1. LaYO3 (space group R-3c): PBEsol volume of the conventional unit cell (hexagonal axes) 453.4 Å³, number of formula units Z 6
2. W4V5S (space group #63): r²SCAN volume of the unit cell (40 atoms) 569.2 Å³
3. AlGa3N3As (space group #6): PBEsol volume of the conventional unit cell (8 atoms) 108.0 Å³, volume per atom 13.50 Å³
4. GeZr2O6 (space group #21): MACE-MPA-0 (machine-learned potential) cell volume (18 atoms) 415.2 Å³, volume per atom 23.07 Å³
5. Ag20Bi3PdF32 (space group I-42m): r²SCAN volume of the conventional unit cell 1633 Å³, number of formula units Z 2
6. GaCo4Ge3 (space group #146): r²SCAN unit cell volume (hexagonal axes, Z = 3) 294.0 Å³
7. Sc2RuAlO6 (space group P4/mmm): PBEsol volume of the conventional unit cell (10 atoms) 103.9 Å³
8. GaNi2O4 (space group #227): r²SCAN conventional cell volume 549.4 Å³, number of formula units Z 8, volume per atom 9.810 Å³
9. SnOsNbLi (space group #216): HSE03 cell volume V (Z = 4) 250.6 Å³
10. SnClF (space group P63/mmc): MACE-MPA-0 (machine-learned potential) unit cell volume (6 atoms) 191.9 Å³
11. AlCuTa (space group #74): PBEsol unit cell volume (Z = 4) 169.8 Å³, volume per atom 14.15 Å³
12. PbZnS2 (space group P63mc): PBEsol unit cell volume 204.3 Å³, number of formula units Z 2